Calculated properties

## CsBC₂F₈ in P2₁/m
DFT-r2SCAN results
magnitude of e²qQ/h at the B site: 1.18 MHz
maximum boron nuclear quadrupole resonance (NQR) frequency: 0.655 MHz

## Zr₃S₂Se₄, sheet
DFT-HSE06 results
electron affinity χ: 4.95 eV

## Ba2Ir3AgSn4 in P-4m2
DFT-r2SCAN results
number of electrons in occupied 5p states per Ba atom: 6.0
E_F-referenced center of mass of the occupied Ba 5p partial DOS: -13.30 eV
number of electrons in occupied 5d states per Ir atom: 8.3
E_F-referenced center of mass of the occupied Ir 5d partial DOS: -2.21 eV
number of electrons in occupied 4d states per Ag atom: 9.8
E_F-referenced center of mass of the occupied Ag 4d partial DOS: -5.43 eV

## wurtzite MgTe
DFT-r2SCAN results
n (E ⊥ c): 2.219
refractive index for light polarized along the c axis: 2.241